| Crystal | Case | Functional | Mean electron mass [electron masses] |
|---|---|---|---|
| antifluorite K2Te | (001) plane strained biaxially by +2%, remaining dimensions unchanged | PBE+D3 | 0.30 |